{"compound": "IrB (iridium monoboride)", "space_group": "P6_3/mmc", "method": "r²SCAN+rVV10", "cell volume V [Å³]": 41.43, "number of atoms in the cell": 4}
{"compound": "In2AlP3", "space_group": "P3m1", "method": "r2SCAN", "cell volume V (6 atoms) [Å³]": 143.3}
{"compound": "KBaP", "space_group": "F-43m", "method": "LAK", "cell volume V [Å³]": 450.1, "number of formula units Z": 4}
{"compound": "Y2ZnB2", "space_group": "Cmmm", "method": "r2SCAN", "cell volume V [Å³]": 165.9, "number of atoms in the cell": 10, "volume per atom [Å³]": 16.59}
{"compound": "Ca2Pd2Mg", "space_group": "Immm", "method": "r2SCAN", "cell volume V [Å³]": 226.4, "number of formula units Z": 2}
{"compound": "Zr6HfGeO16", "space_group": "C2", "method": "PBE", "cell volume V (Z = 2) [Å³]": 547.3}
{"compound": "Sc3BiN2", "space_group": "P6_3/mmc", "method": "r2SCAN", "cell volume V (Z = 2) [Å³]": 186.5}
{"compound": "ordered CdS0.75Se0.25", "space_group": "Pmmm", "method": "r2SCAN", "cell volume V (8 atoms) [Å³]": 168.2}
{"compound": "CSi3", "space_group": "P3m1", "method": "PET-OMat-S (machine-learned potential)", "cell volume V [Å³]": 177.7, "number of atoms in the cell": 12}
{"compound": "Ag (metallic silver)", "method": "PBEsol", "cell volume V [Å³]": 66.49, "number of atoms in the cell": 4, "volume per atom [Å³]": 16.62}
{"compound": "ordered Hf0.75Zr0.25S2", "space_group": "R-3m", "method": "HSE06+D3", "cell volume V (hexagonal axes) [Å³]": 840.4, "number of atoms in the cell": 36, "volume per atom [Å³]": 23.34}
{"compound": "SrMn2As2", "space_group": "P-3m1", "method": "PBEsol", "remark": "not the ground state", "cell volume V (Z = 1) [Å³]": 98.16}